Simulation summary

crystal	space group	theory	result
γ-In2Se3	-	DFT (r2SCAN)	Kurtz–Perry effective second-harmonic generation coefficient dKP 9.14 pm/V; d_max for E(2ω) ∥ E(ω) 20.7 pm/V; Miller's ratio 0.047 pm/V
Li4Ta3NbO12	R3, #146	DFT (r2SCAN)	Kurtz–Perry effective second-harmonic generation coefficient dKP 8.62 pm/V; d_max for E(2ω) ∥ E(ω) 16.4 pm/V; Miller's ratio 0.167 pm/V
Y2AlF9	P-3m1, #164	DFT (r2SCAN)	Kurtz–Perry effective second-harmonic generation coefficient dKP 0.00 pm/V; d_max for E(2ω) ∥ E(ω) 0.00 pm/V
Li2TaNbO6	R3, #146	DFT (r2SCAN)	Kurtz–Perry effective second-harmonic generation coefficient dKP 10.2 pm/V; d_max for E(2ω) ∥ E(ω) 18.9 pm/V; Miller's ratio 0.187 pm/V
Ga3Al2P3S3	Pmm2, #25	DFT (r2SCAN)	Kurtz–Perry effective second-harmonic generation coefficient dKP 16.4 pm/V; d_max for E(2ω) ∥ E(ω) 24.4 pm/V; Miller's ratio 0.096 pm/V
SnTeO4	Pnc2, #30	DFT (r2SCAN)	Kurtz–Perry effective second-harmonic generation coefficient dKP 4.00 pm/V; d_max for E(2ω) ∥ E(ω) 5.86 pm/V; Miller's ratio 0.053 pm/V
HfP2S6	R3, #146	DFT (r2SCAN)	Kurtz–Perry effective second-harmonic generation coefficient dKP 5.14 pm/V; d_max for E(2ω) ∥ E(ω) 7.44 pm/V; Miller's ratio 0.045 pm/V
BiScSe3	R3m	DFT (r2SCAN)	Kurtz–Perry effective second-harmonic generation coefficient dKP 72.3 pm/V; d_max for E(2ω) ∥ E(ω) 136 pm/V; Miller's ratio 0.084 pm/V
NH4In(HPO3)2	P6_3mc, #186	DFT (r2SCAN)	Kurtz–Perry effective second-harmonic generation coefficient dKP 0.13 pm/V; d_max for E(2ω) ∥ E(ω) 0.23 pm/V; Miller's ratio 0.034 pm/V